PET-OMat-S (machine-learned potential) gives Ir3SrB2 in No. 191 a volume of the conventional unit cell (Z = 1) of 83.63 Å³. HSE gives PbSnCdMgS4 in No. 82 a volume of the conventional unit cell (Z = 2) of 465.9 Å³. PET-OMat-S (machine-learned potential) predicts that NbTaC in No. 26 has a volume of the conventional unit cell of 169.1 Å³, a number of atoms in the cell of 12 and a volume per atom of 14.09 Å³. GGA-PBEsol predicts that CdPbOCl2 in No. 14 has a volume of the conventional unit cell of 446.3 Å³ and a number of atoms in the cell of 20. SevenNet-l3i5 (machine-learned potential) predicts that B4N2PAs in No. 160 (remark: doubtful: it relaxed to a cell whose proportions differ from the given one's by over 8%) has a volume of the conventional unit cell (hexagonal axes, 24 atoms) of 207.7 Å³ and a volume per atom of 8.653 Å³. r2SCAN+rVV10 gives molybdenum trisulphide in No. 8 a volume of the conventional unit cell (Z = 16) of 1460 Å³. PBE+U predicts that Rb2CrMnF10 in Pmc21 has a volume of the conventional unit cell (Z = 2) of 470.4 Å³ and a volume per atom of 16.80 Å³. GGA-PBE gives NbTa2CN2 in No. 156 a volume of the conventional unit cell (Z = 1) of 66.67 Å³. PET-OMAD-S (machine-learned potential) gives WMoPt4 in P4/mmm a volume of the conventional unit cell of 90.20 Å³ and a number of formula units Z of 1. MACE-MPA-0 (machine-learned potential) predicts that spinel Cr4FeCuS8 (remark: not the ground state) has a volume of the conventional unit cell (Z = 4) of 975.5 Å³. r²SCAN predicts that GaOsZr in No. 189 has a volume of the conventional unit cell of 148.1 Å³ and a number of formula units Z of 3. PET-OMat-S (machine-learned potential) predicts that SnTl2SeTe in No. 11 has a volume of the conventional unit cell (10 atoms) of 363.3 Å³. PET-OMat-S (machine-learned potential) predicts that RuIr in P-6m2 has a volume of the conventional unit cell (2 atoms) of 28.27 Å³. MACE-MPA-0+D3(BJ) (machine-learned potential) gives Ba2ScAgO4 in P4/mmm a volume of the conventional unit cell of 144.0 Å³, a number of atoms in the cell of 8 and a volume per atom of 18.00 Å³. HSE gives sodium tetrathioantimonate in No. 217 a volume of the conventional unit cell (Z = 2) of 373.3 Å³. SevenNet-0 (machine-learned potential) gives Ga3InP2As2 in No. 42 a volume of the conventional unit cell of 748.5 Å³, a number of formula units Z of 4 and a volume per atom of 23.39 Å³. optPBE-vdW predicts that SnGe3O6 in No. 146 has a volume of the conventional unit cell (hexagonal axes) of 454.2 Å³ and a number of formula units Z of 3. r²SCAN gives Li5NCl2 in No. 166 a volume of the conventional unit cell (hexagonal axes, Z = 3) of 326.6 Å³ and a volume per atom of 13.61 Å³. r2SCAN+rVV10 gives Ru3ZrB in No. 221 a volume of the conventional unit cell (5 atoms) of 68.99 Å³. r²SCAN gives iron trialuminide in No. 63 a volume of the conventional unit cell of 225.0 Å³, a number of formula units Z of 4 and a volume per atom of 14.06 Å³. r2SCAN+U gives ferrous molybdate in No. 2 a volume of the conventional unit cell of 131.4 Å³ and a number of atoms in the cell of 12. DFT-LDA predicts that ZrPb3F10 in No. 47 has a volume of the conventional unit cell of 186.2 Å³ and a number of formula units Z of 1. DFT-LDA predicts that Sn3Cd4S7 in No. 44 has a volume of the conventional unit cell (28 atoms) of 588.3 Å³. GGA-PBEsol gives Cd4SO3 in No. 215 a volume of the conventional unit cell (Z = 1) of 144.9 Å³. r²SCAN gives ordered Hf0.125Zr0.875Si in No. 8 a volume of the conventional unit cell of 561.9 Å³ and a number of atoms in the cell of 32. SevenNet-l3i5 (machine-learned potential) predicts that Ga3AlN3P in No. 6 has a volume of the conventional unit cell (Z = 1) of 106.6 Å³. r²SCAN predicts that IrBaO2 in No. 63 has a volume of the conventional unit cell (Z = 4) of 276.5 Å³ and a volume per atom of 17.28 Å³. rev-vdW-DF2 predicts that PdAu2TiO6 in C2/m has a volume of the conventional unit cell (20 atoms) of 258.0 Å³. r²SCAN gives NiIrO4 in Cmmm a volume of the conventional unit cell (12 atoms) of 121.8 Å³. PET-OMat-S (machine-learned potential) predicts that PtZrSb in No. 62 has a volume of the conventional unit cell (Z = 4) of 240.1 Å³. r²SCAN predicts that WTiAs4 in No. 12 has a volume of the conventional unit cell (24 atoms) of 414.0 Å³ and a volume per atom of 17.25 Å³. rev-vdW-DF2 predicts that Tl2SnS3 in C2/m has a volume of the conventional unit cell (24 atoms) of 661.4 Å³ and a volume per atom of 27.56 Å³.